DFT results

ZnTe (Cmcm) by r2SCAN+rVV10 → electric field gradient V$_{zz}$ at Zn 0.78 ×10²¹ V/m², asymmetry parameter of the electric field gradient at Zn 0.94, Zn quadrupolar coupling magnitude 2.31 MHz, highest pure quadrupole resonance frequency of zinc 0.616 MHz, electric field gradient V$_{zz}$ at Te 2.63 ×10²¹ V/m², asymmetry parameter of the electric field gradient at Te 0.78
Y6RhP2S3 (C2/m) by r2SCAN → electric field gradient V$_{zz}$ at Rh 5.34 ×10²¹ V/m², asymmetry parameter of the electric field gradient at Rh 0.51, electric field gradient V$_{zz}$ at P 0.72 ×10²¹ V/m², asymmetry parameter of the electric field gradient at P 0.03